## orthorhombic TiP₂S₆ (Fdd2), at 300 K
DFT (r2SCAN) results
phonon frequency at 50% of cumulative κ_lat (grain size 100 nm): 42 cm⁻¹
phonon frequency at 90% of cumulative κ_lat (grain size 100 nm): 115 cm⁻¹

## orthorhombic Ca₃TaN₃ (Cmcm), at 600 K
DFT (r2SCAN) results
phonon frequency at 50% of cumulative κ_lat (grain size 100 nm): 76 cm⁻¹
phonon frequency at 90% of cumulative κ_lat (grain size 100 nm): 279 cm⁻¹

## orthorhombic LiCaSb (Pnma), at 600 K
DFT (r2SCAN) results
phonon frequency at 50% of cumulative κ_lat (grain size 100 nm): 58 cm⁻¹
phonon frequency at 90% of cumulative κ_lat (grain size 100 nm): 107 cm⁻¹

## tetragonal Sr₂CoSi₂O₇ (P4̄2₁m), at 600 K
r²SCAN+U results
phonon frequency at 50% of cumulative κ_lat (grain size 100 nm): 54 cm⁻¹
phonon frequency at 90% of cumulative κ_lat (grain size 100 nm): 263 cm⁻¹

## Mg3ZnO4 (Pmmm), at 600 K
DFT (r2SCAN) results
phonon frequency at 50% of cumulative κ_lat (grain size 100 nm): 203 cm⁻¹
phonon frequency at 90% of cumulative κ_lat (grain size 100 nm): 434 cm⁻¹

## monoclinic Sr₂Ga₂SiO₇ (P2₁), at 300 K
DFT (r2SCAN) results
phonon frequency at 50% of cumulative κ_lat (grain size 100 nm): 57 cm⁻¹
phonon frequency at 90% of cumulative κ_lat (grain size 100 nm): 197 cm⁻¹

## tetragonal Zr₂FePdBi₂ (I4̄2d), at 300 K
DFT (r2SCAN) results
phonon frequency at 50% of cumulative κ_lat (grain size 100 nm): 59 cm⁻¹
phonon frequency at 90% of cumulative κ_lat (grain size 100 nm): 110 cm⁻¹

## rhombohedral SrTc₂O₈ (R3̄), at 300 K
DFT (r2SCAN) results
phonon frequency at 50% of cumulative κ_lat (grain size 100 nm): 40 cm⁻¹

## monoclinic Cs₂CaThTe₄ (P2/m), at 300 K
r²SCAN+rVV10 results
phonon frequency at 50% of cumulative κ_lat (grain size 100 nm): 37 cm⁻¹
phonon frequency at 90% of cumulative κ_lat (grain size 100 nm): 77 cm⁻¹

## monoclinic Y₂Cu₂O₅ (C2/m), at 300 K
DFT (r2SCAN) results
phonon frequency at 50% of cumulative κ_lat (grain size 100 nm): 95 cm⁻¹
phonon frequency at 90% of cumulative κ_lat (grain size 100 nm): 380 cm⁻¹

## orthorhombic MgUB₂O₇ (Pbcm), at 600 K
DFT (r2SCAN) results
phonon frequency at 50% of cumulative κ_lat (grain size 100 nm): 58 cm⁻¹
phonon frequency at 90% of cumulative κ_lat (grain size 100 nm): 272 cm⁻¹

## monoclinic ScSbO₄ (P2₁/c), at 300 K
DFT (r2SCAN) results
phonon frequency at 50% of cumulative κ_lat (grain size 100 nm): 122 cm⁻¹
phonon frequency at 90% of cumulative κ_lat (grain size 100 nm): 290 cm⁻¹